Computed values

| Crystal | Space group | System | Method | Remark | Result | observed |
|---|---|---|---|---|---|---|
| Sr6Ta2O11 | P1 | - | r2SCAN | - | elastic constant C45 1.9 GPa; elastic constant C46 0.2 GPa; elastic constant C56 -0.7 GPa | - |
| P21/c HfO2(10-1) on P21/c La2SiO5(100), fit 2 | - | - | r²SCAN+rVV10 | - | interface separation energy 1.58 J/m2; shortest nearest-neighbor distance across the interface 1.67 Å; interfacial dipole 1.28 eV | - |
| Ca3Au9In2 | Immm | - | r2SCAN | - | electric field gradient (EFG) Vzz at indium nuclei 4.29 ×10²¹ V/m²; EFG asymmetry (In) 0.93; magnitude of CQ(In) 80.1 MHz; maximum indium nuclear quadrupole resonance (NQR) frequency 12.4 MHz | - |
| CsAgSi2 | P42/mmc | - | PBEsol | - | harmonic mean of the directional hole effective masses 0.543 mₑ; frequency of the highest optical mode at Γ in the computed cell 698.0 1/cm | - |
| cubic HoTl(110)/cubic strontium oxide (100), fit 2 | - | - | r²SCAN+rVV10 | this method failed a lab check: work of separation | interface separation energy 1.15 J/m2 | - |
| Y3MgIr3Zn2 | Amm2 | - | r2SCAN | - | elastic constant C11 155 GPa; elastic constant C12 98.9 GPa; elastic constant C13 96.3 GPa; elastic constant C22 160 GPa; elastic constant C23 76.7 GPa; elastic constant C33 162 GPa | - |
| GaAl3As4 | P-43m | - | GW (G0W0@r²SCAN) | - | computed smallest direct band-gap energy Eg,dir 2.37 eV; quasiparticle weight at the valence band maximum 0.78; quasiparticle weight at the conduction band minimum 0.79; computed band gap including spin-orbit coupling 2.08 eV; computed Eg^dir (with SOC) 2.27 eV | Ga0.25Al0.75As (alloy, F-43m): smallest direct gap = 2.42 eV (300 K, Schottky barrier photoresponse), band gap = 2.0 eV (300 K, indirect, Schottky barrier photoresponse) |
| MnPt3/3C-SiC(110) interface | - | - | r²SCAN with HSE06 band edges | this method failed its lab check | n-type barrier height 0.78 eV; p-type barrier height 1.44 eV | - |
| Sc3CNS | P-3m1 | - | r2SCAN | - | electric field gradient (EFG) Vzz at sulfur nuclei 2.60 ×10²¹ V/m²; EFG asymmetry (S) 0.00; magnitude of CQ(S) 4.36 MHz; maximum sulfur nuclear quadrupole resonance (NQR) frequency 2.18 MHz | - |
| (101) Lu2MoO6 surface | I-42m | thickness t = 7.7 Å | r2SCAN | - | γ_surf 0.77 J/m2 | - |
| GeSb2Te4 (GST124) | R3m | - | r²SCAN+rVV10 | - | unit-cell parameter a 4.227 Å; unit-cell parameter c 42.86 Å | - |
| VMnFeAl | F-43m | - | r2SCAN | metallic, and in good metals electrons carry most of the heat | K/μ 2.08; longitudinal speed of sound 5.67 km s⁻¹; transverse acoustic velocity 3.07 km s⁻¹; average sound velocity 3.42 km s⁻¹; Debye temperature TD 430 K; glass limit of κ_lat 1.2 W m-1 K-1 | - |
| Ag3BiS3 | R-3 | - | r2SCAN | - | formation energy -0.18 eV per atom | - |
| Al2GeTe4 | I-4 | electrons | r²SCAN + spin-orbit coupling | The undoped crystal's own electrons and holes change the coefficient by 10 μV/K or more up to 10¹⁸ per cm³ at 600 K and up to 10¹⁹ at 900 K, and the second set's often at heavier doping and lower temperature too. Those values hang on the gap, and on giving electrons and holes the same relaxation time. r2SCAN usually makes a gap too narrow. HSE06 gives these bands a gap of 0.88 eV | S (300 K, doping 1e+18 cm⁻³) -487 uV/K; S (300 K, doping 1e+19 cm⁻³) -291 uV/K; S (300 K, doping 1e+20 cm⁻³) -121 uV/K; S (300 K, doping 1e+21 cm⁻³) -42 uV/K | - |
| CsRb2BiF6 | R3 | (0001)-plane biaxial strain: -1% | PET-MAD-S 1.6 (machine-learned potential) | - | mean atomic volume 23.4 A^3/atom | - |
| Sc2Co5SnB2 | P4/mbm | - | r2SCAN | - | elastic constant C11 301 GPa; elastic constant C12 95.5 GPa; elastic constant C13 121 GPa; elastic constant C33 327 GPa; elastic constant C44 121 GPa; elastic constant C66 101 GPa | - |
| Rh3Zn5 | Cmmm | - | r2SCAN | - | DOS at the Fermi level 0.25 per eV per atom | - |
| Ti4Al3 | P6/mmm | - | MS0 | - | formation energy -0.36 eV per atom | - |
| Ti2CoIr2PdAl2 | P-4m2 | - | r2SCAN | - | electric field gradient (EFG) Vzz at titanium nuclei -0.32 ×10²¹ V/m²; EFG asymmetry (Ti) 0.23; magnitude of CQ(Ti) 1.93 MHz; maximum titanium nuclear quadrupole resonance (NQR) frequency 0.412 MHz; electric field gradient (EFG) Vzz at cobalt nuclei 0.31 ×10²¹ V/m²; EFG asymmetry (Co) 0.00 | - |
| CdHg2S3 | I-4m2 | neutral Hg_S center (next to 4 Hg), 30-atom supercell, referenced to the pure elements | MS-B86bl | doubtful: it includes the strain energy of another functional's geometry | energy of formation 2.12 eV | - |
| Pd8Zn2P | P4/mmm | neutral Pd-on-Zn antisite, 44-atom cell, from the pure elements | r2SCAN | - | energy of formation 1.06 eV | - |
| ScVF6 | Fm-3m | - | LDA+U | doubtful: it includes the strain energy of another functional's geometry | mixing enthalpy with respect to Pm-3m VF3 and Pm-3m ScF3 25.86 meV/atom | - |
| SbF3 | Imm2 | - | r²SCAN+rVV10 | - | number of 5s electrons per antimony atom in filled states 1.7; centre of gravity of the occupied Sb 5s states with respect to the top of the valence band -4.44 eV; number of 5p electrons per antimony atom in filled states 1.2; centre of gravity of the occupied Sb 5p states with respect to the top of the valence band -3.09 eV; number of 2p electrons per fluorine atom in filled states 5.6; centre of gravity of the occupied F 2p states with respect to the top of the valence band -2.88 eV | - |
| C5H9NO6S | P-1 | - | HSE06 | - | computed smallest direct band-gap energy Eg,dir 4.59 eV; computed band gap including spin-orbit coupling 4.45 eV | - |
| Mn4GaAl | Cmmm | - | LDA | doubtful: it includes the strain energy of another functional's geometry | formation energy -0.24 eV per atom | - |
| Y5AuTe4 | I4/m | - | r²SCAN+rVV10 | - | L* 62; a* 5; color parameter b* 7; CIELAB chroma C* 9 | - |
| NbRh3 | Pm-3m | - | HSE06 | - | elastic modulus C33 466 GPa; elastic modulus C44 205 GPa; elastic modulus C66 205 GPa | - |
| gallium arsenide/Al0.75Ga0.25As0.8125P0.1875 interface grown on GaAs(001) | - | - | HSE06 + spin-orbit coupling | - | barrier height for electrons going from the first layer to the second layer 0.130 eV; barrier height for holes going from the first layer to the second layer 0.506 eV; computed energy gap of the first layer 1.304 eV; computed energy gap of the second layer 1.941 eV | - |
| Ba6PtAu2In | R3 | - | r2SCAN | - | Ba-5d N(EF) per eV per Ba atom 0.73; Pt-5d N(EF) per eV per Pt atom 0.043; Au-5d N(EF) per eV per Au atom 0.023; In-5s N(EF) per eV per In atom 0.053; In-5p N(EF) per eV per In atom 1.05 | - |
| K3P6N11 | P4132 | V_N center, 12d site (0.12, 0.2, 0.45) | r²SCAN with HSE06 band edges | further charges may be stable | zero-phonon energy for hole capture at a centre of charge 0 3.03 eV; reorganisation energy λ for hole capture by a centre of charge 0 1.19 eV; average phonon energy for hole capture in charge state 0 77 meV; crossing-point barrier for nonradiative multiphonon hole capture by the center in charge state 0 0.71 eV; photoluminescence peak energy for radiative recombination of a valence-band hole with the defect in charge state 0 1.84 eV; luminescence band width at 300 K for capture of a hole by the defect with charge 0 0.75 eV | - |
| cubic perovskite magnesium metastannate | - | - | HSE06 | doubtful: two programs disagree under PBEsol | computed band gap 2.44 eV | MgSnO3 (phase not stated): optical gap = 3.38 eV (film, direct allowed, spray-deposited from 1:1 Mg:Sn solution, annealed at 500 C, Tauc plot) |
| α-Ta(110)/rhombohedral Ga7Te10(01-12) | - | - | r²SCAN+rVV10 | - | shortest nearest-neighbor distance across the interface 2.61 Å; interfacial dipole -0.19 eV | - |